DFT results

Fe5Co2 (No. 12); r²SCAN with spin–orbit coupling; magnetocrystalline energy: 0.015 meV per magnetic atom; μ₀H_a: 0.21 T; dimensionless magnetic hardness (κ): 0.20; BH_max limit: 378 kJ/m³; magnetization due to electron spin: 2.49 T